DFT results

At the r2SCAN+rVV10 level, Ba2PdAuSb2 [P-6m2] shows a cell volume per atom of 30.2 Å3/atom.

According to CCSD(T) embedded in RPA+, carbon interstitial migration in β-Ga2O3 (+4 charge state) (remark: this method missed its lab check) has a migration energy along the [0 1 0] direction of 1.47 eV.

According to optPBE-vdW, Ag2HgGeS3Te [Cm] (+3% biaxial strain in the (001) plane) (remark: without LO-TO splitting) has a highest Γ-point phonon frequency of 323 cm-1.

At the DFT (r2SCAN) level, Ni2VS4 [Imma] shows a plasma frequency ω_p of 1.63 eV, an RMS Fermi velocity of 2.35 ×10⁵ m/s, an interconnect figure of merit ρλ of 48.9 ×10⁻¹⁶ Ω m², a smallest intraband plasma frequency of 1.38 eV, a largest intraband plasma frequency of 1.80 eV and a ρλ along the most favorable axis of 41.1 ×10⁻¹⁶ Ω m².

According to r2SCAN+rVV10 with HSE06 band edges, the F(Se) defect in MgCdTeSe [R3m] has a (+1/−1) level relative to the valence band maximum of 1.06 eV and a (+1/−1) level's depth below the conduction band minimum of 0.77 eV.

According to DFT (r2SCAN), SmPdP [P63/mmc] has a ρ × λ (worst axis) of 63.5 ×10⁻¹⁶ Ω m².

According to r2SCAN+rVV10, C3H10CdCl3N [Pnma] has a first-order pressure coefficient of the electronic gap of 91.4 meV/GPa, a calculated derivative of the band gap with respect to ln V of -1.42 eV, a calculated hydrostatic deformation potential of the lowest direct gap (dE/d ln V) of -1.42 eV and an incompressibility K of 15.5 GPa.

At the r2SCAN+SOC level, Ag9In2Bi [P4/mmm] shows a DOS within ~0.4 eV of E_F of 0.288 states/eV per atom.